First-principles data

Formula, Space group, System, Method, Remark, Result
Bi3TaO7, P-1, -, r2SCAN, -, average Bader volume of Bi 19.0 Å³; average Bader volume of Ta 9.1 Å³; average Bader volume of O 14.0 Å³
KNa(OH)2, I4/mcm, -, r2SCAN, -, ΔE_hull 15 meV per atom; cohesive energy E_c 3.47 eV/atom; mass per unit volume 2.25 g/cm3
LiBaAs (lithium barium arsenide), P-6m2, -, r2SCAN+rVV10, -, conduction-band effective mass 0.22 mₑ
GdDyCu2O4, P-3m1, -, r2SCAN shifted to the HSE06 gap, 4f levels left out, "E_onset (direct absorption, α = 1/μm) 4.03 eV; calculated optical absorption onset relative to E_g 0.11 eV; E_onset (direct absorption, α = 10/μm) 4.07 eV; α at 589 nm (direct transitions only) 0.00 per μm; ideal PCE at 0.5 μm absorber thickness (direct transitions only) 0.0 %"
CdBe2Se3 (cadmium beryllium selenide), Cc, -, "derived from AMSET without the carriers' screening of phonons (r2SCAN's bands fitted to HSE06's, with spin-orbit coupling), and from the phonons' Boltzmann equation (r2SCAN)", -, p-type zT_max at 900 K with κ_lat extrapolated from 300 K 0.286
Cs4Mn2PdF12 (cesium manganese palladium fluoride), I41/amd, -, r2SCAN+U, -, vibrational free energy at 50 K 40 meV per atom; vibrational free energy at 100 K 35 meV per atom; vibrational free energy at 200 K 16 meV per atom; vibrational free energy at 298 K -14 meV per atom; vibrational free energy at 600 K -145 meV per atom; vibrational free energy at 1000 K -376 meV per atom
SrHgCl6, P-1, -, r2SCAN+rVV10, -, calculated E_g^dir 2.38 eV; bandgap calculated with spin–orbit coupling (SOC) 2.28 eV
La-Ni-Au compound La3Ni2Au4, C2/m, -, r2SCAN, -, average net Bader charge per La atom 1.61 e; average net Bader charge per Ni atom -0.41 e; average net Bader charge per Au atom -1.00 e
MgMo2S4 (magnesium molybdenum sulfide), Fd-3m, -, r2SCAN, -, cell volume per atom 19 Å³/atom
Tl2SrCu2F7 (thallium strontium copper fluoride), I4/mmm, -, r2SCAN, -, Fermi-level DOS including spin-orbit effects 0.17 per eV per atom
Cd3TeS2, Fdd2, "Co-on-Cd substitution (Co_Cd), site 16b at 0.02 0.08 0.51, in the growth that favours it most", r2SCAN+rVV10 with HSE06 band edges, further charges may be stable, E_form (E_F at midgap) 0.27 eV
AlBS3, Cc, -, r2SCAN, -, G-modulus 23 GPa; Young's modulus (Y) 57 GPa
(O2)ZrF5, Cmmm, -, r2SCAN+rVV10, -, absolute difference between majority- and minority-spin VBM energies 0.05 eV; opposite-spin CBM relative to the overall CBM 1.13 eV
ordered Sc0.5Ga0.5N, P3m1, at 3 GPa, PBEsol, -, direction-averaged hole mass m_h (harmonic mean) 2.274 mₑ
PbYCuO3 (lead yttrium copper oxide), Cmcm, -, r2SCAN, -, formation energy per atom -2.1 eV/atom
NaSCN, Pnma, hole-type charge carriers, HSE06 + SOC, -, Seebeck coefficient α for a doping density of 1e+18/cm³ at 900 K 763 μV/K; Seebeck coefficient α for a doping density of 1e+19/cm³ at 900 K 565 μV/K; Seebeck coefficient α for a doping density of 1e+20/cm³ at 900 K 367 μV/K; Seebeck coefficient α for a doping density of 1e+21/cm³ at 900 K 176 μV/K
fcc Ag (100)/β-BeO2H2 (001) interface, -, -, r2SCAN+rVV10, this method failed a lab check: work of separation, work of separation 0.369 J/m^2
Ta-Nb-Ni compound TaNbNi, Fddd, -, r2SCAN, -, hyperbolic bandwidth 0.00 eV; mean imaginary part of the interband dielectric function from 800 to 2500 nm 63
Sc-Ir-Ag compound Sc3IrAg2, Cmmm, -, r2SCAN, -, mass per unit volume 8.02 g/cm3; decomposition energy (negative if stable) 9 meV per atom; cohesive energy E_c 4.72 eV/atom; electronic DOS g(E_F) 0.59 per eV per atom
TiNb2N3 (titanium niobium nitride), P63/mmc, -, SCAN, -, cell volume per atom 10 Å³/atom
MgBrCl, P21/m, -, r2SCAN+rVV10, -, magnitude of the Br quadrupole coupling constant 18.7 MHz; max. NQR freq. (Br) 10.7 MHz; Cl-site V_zz -2.58 ×10²¹ V/m²; η_Q(Cl) 0.44; magnitude of the Cl quadrupole coupling constant 5.10 MHz; max. NQR freq. (Cl) 2.63 MHz
CaYCuSeS2, Cmcm, -, r2SCAN, -, S-site V_zz 3.87 ×10²¹ V/m²; η_Q(S) 0.14; magnitude of the S quadrupole coupling constant 6.50 MHz; max. NQR freq. (S) 3.26 MHz
amorphous B-doped Al2O3 (22 cation % B), -, -, r2SCAN, a learned potential made the glass, static relative permittivity 7.178
BaMgAsBr, P4/nmm, -1% biaxial strain in the (110) plane, r2SCAN, -, ε_s 16